DFT results

Crystal  Space group  System  Method  Electronic heat capacity coefficient [mJ/(mol K²)]
V3WS2Se6  P3m1, trigonal  -  PBEsol+DMFT  45.62
Hf4VS4Se6  P3m1, trigonal  -  PBEsol+DMFT  69.06
CuS2F  C222_1, orthorhombic  -  PBEsol+DMFT  1.092
IrVSi  P-62m, hexagonal  -  PBEsol+DMFT  33.93
CoCu2Ni  C2/m  -  PBEsol+DMFT  48.92
TiIrCoIn  F-43m  -  PBEsol+DMFT  28.892
VRu3Ta2N6  P-6m2, hexagonal  -  PBEsol+DMFT  27.00
PdPtCo6  P4/mmm, tetragonal  +2.4% uniaxial strain along [110]  PBEsol+DMFT  152.56